DFT results

At the r²SCAN+rVV10 level, SiC(110) (F-43m) grown on YNiBi(110) shows an ideal work of separation (W_sep) of 2.52 J m-2, a closest atomic contact across the interface of 2.00 angstrom and a dipole potential step across the interface of 1.28 eV.
According to r²SCAN+rVV10, P-3m1 MgCl2(0001) on P63/mmc LaSeF(10-12), fit 2 has an ideal work of separation (W_sep) of 0.257 J m-2, a closest atomic contact across the interface of 2.91 angstrom and a dipole potential step across the interface of -0.308 eV.